Calculated properties

Formula  Case  Theory  Remark  Result
amorphous TiO2  interstitial Au, mean over sites  DFT-HSE06  this method missed its lab check; a learned potential made the glass; only 2 of 6 sites gave a value  vertical level position in the gap measured from E_V, charge change -1 to 0 2.09 eV; vertical defect level below E_c, charge state -1 to 0 2.14 eV
non-crystalline NaSiO (atomic ratio Na:Si:O = 22.2:22.2:55.6)  Cr incorporated on the Si site (Cr_Si), avg. over sites  DFT-HSE06  this method missed its lab check; a learned potential made the glass; HSE06 spreads holes too much in silica; only 3 of 6 sites gave a value; often inside a band  vertical level position in the gap measured from E_V, charge change -1 to -2 6.41 eV; vertical defect level below E_c, charge state -1 to -2 -1.16 eV
amorphous Zr2Al2O7  B on Al's site, mean over sites  DFT-HSE06  this method missed its lab check; a learned potential made the glass; only 1 of 6 sites gave a value  vertical level position in the gap measured from E_V, charge change +1 to 0 3.53 eV; vertical defect level below E_c, charge state +1 to 0 2.02 eV
amorphous Hf2Si2O5N2  N on O's site, mean over sites  DFT-HSE06  this method missed its lab check in oxides; a learned potential made the glass  vertical level position in the gap measured from E_V, charge change 0 to -1 2.64 eV; vertical defect level below E_c, charge state 0 to -1 1.78 eV